DFT results

Ga2OSc6 (Fm-3m, no. 225) by PET-OMAD-S (machine-learned potential) => lowest optical-branch frequency at the BZ center (negative for an imaginary mode) 75.51 1/cm, average linear thermal expansion coefficient at 300 K 11.93 ×10⁻⁶ K⁻¹, mode-averaged Grüneisen parameter at T = 300 K 1.392, isobaric heat capacity at 300 K 207.90 J/(mol K), S(298.15 K) 264.69 J/(mol K)
ScTiPdPt (F-43m) by r2SCAN => convex hull distance ΔE_hull 106 meV/atom, crystal binding energy relative to isolated atoms 5.50 eV atom⁻¹, DOS at EF 1.00 per eV per atom, band-structure Sommerfeld coefficient γ_band 9.44 mJ/(mol K²), theoretical density 9.80 g cm⁻³, formation energy E_f calculated with spin–orbit coupling (SOC) -0.868 eV atom⁻¹
Au2MoPt2 (P-3m1, no. 164), -1% axial strain in the [1-100] direction by PBEsol+DMFT => electronic heat capacity coefficient 12.940 mJ/(mol K²)
Sn4Sr3Zn2 (C2/m, no. 12) by r2SCAN => convex hull distance ΔE_hull 17 meV/atom, crystal binding energy relative to isolated atoms 2.97 eV atom⁻¹, DOS at EF 0.24 per eV per atom, band-structure Sommerfeld coefficient γ_band 4.95 mJ/(mol K²), theoretical density 5.40 g cm⁻³, formation energy E_f calculated with spin–orbit coupling (SOC) -0.598 eV atom⁻¹
Cu5Sb (Cmmm, no. 65) by r2SCAN => convex hull distance ΔE_hull 83 meV/atom, crystal binding energy relative to isolated atoms 3.59 eV atom⁻¹, DOS at EF 0.29 per eV per atom, band-structure Sommerfeld coefficient γ_band 4.14 mJ/(mol K²), theoretical density 9.11 g cm⁻³, formation energy E_f calculated with spin–orbit coupling (SOC) 0.085 eV atom⁻¹ [observed: Cu5Sb (horsfordite): density 8.81 g/cm³]
amorphous Se0.41As0.3Ge0.29 by r²SCAN+rVV10 (remark: a learned potential made the glass) => vibrational contribution to the entropy at 300 K 4.67 k_B per atom, zero-point vibrational energy (ZPVE) 28.3 meV/atom
amorphous CH (atomic ratio C:H = 89:11, ρ = 2.505 g/cm³) by r²SCAN+rVV10 (remark: a learned potential made the glass) => vibrational contribution to the entropy at 300 K 0.562 k_B per atom, zero-point vibrational energy (ZPVE) 184 meV/atom
La3Pt8Sr (R3m, no. 160) by r2SCAN => convex hull distance ΔE_hull 2 meV/atom, crystal binding energy relative to isolated atoms 6.03 eV atom⁻¹, DOS at EF 0.52 per eV per atom, band-structure Sommerfeld coefficient γ_band 14.9 mJ/(mol K²), theoretical density 14.34 g cm⁻³, formation energy E_f calculated with spin–orbit coupling (SOC) -1.083 eV atom⁻¹
La2Ni2Zn (Immm) by r²SCAN+rVV10, harmonic => highest r2SCAN phonon frequency 185 1/cm, vibrational contribution to the entropy at 298 K using the r²SCAN functional 219.5 J/(mol K), r2SCAN most negative phonon frequency (0 if no imaginary modes) 0 1/cm, RMS displacement of Zn along one axis at 0 K (r2SCAN+rVV10) 0.0463 Å, zinc phonon band centre ωav (r2SCAN) 139 1/cm, r²SCAN average force constant of zinc 81 N/m
CoFeTaTi (F-43m, no. 216) by PBEsol+DMFT => electronic heat capacity coefficient 25.888 mJ/(mol K²)
C4SiTa2Ti (P3m1, no. 156), P3m1 ordering, 30% unlike pairs by PBEsol+DMFT => electronic heat capacity coefficient 8.312 mJ/(mol K²)
orthorhombic Cu2GeMnSe4 by r2SCAN => phonon entropy Sph(50 K) 42.4 J/(mol K), phonon entropy Sph(100 K) 113.6 J/(mol K), phonon entropy Sph(200 K) 224.0 J/(mol K), phonon entropy Sph(298 K) 297.6 J/(mol K), phonon entropy Sph(600 K) 433.6 J/(mol K), phonon entropy Sph(1000 K) 534.4 J/(mol K)
CrIr (Cmmm) by r2SCAN => convex hull distance ΔE_hull 0.0 meV/atom, crystal binding energy relative to isolated atoms 5.56 eV atom⁻¹, DOS at EF 0.57 per eV per atom, band-structure Sommerfeld coefficient γ_band 2.70 mJ/(mol K²), theoretical density 15.09 g cm⁻³, formation energy E_f calculated with spin–orbit coupling (SOC) -0.251 eV atom⁻¹
Co2NiO6Rh (R3, no. 146) by r²SCAN+U => convex hull distance ΔE_hull 90 meV/atom, DOS at EF 0.32 per eV per atom, band-structure Sommerfeld coefficient γ_band 7.6 mJ/(mol K²), theoretical density 6.47 g cm⁻³
Li15Pd4 (I-43d, no. 220) by r2SCAN => convex hull distance ΔE_hull 0.0 meV/atom, crystal binding energy relative to isolated atoms 2.34 eV atom⁻¹, DOS at EF 0.28 per eV per atom, band-structure Sommerfeld coefficient γ_band 12.3 mJ/(mol K²), theoretical density 2.95 g cm⁻³
BaRhCoP2 (I-4m2) by PBEsol+DMFT => electronic heat capacity coefficient 16.000 mJ/(mol K²)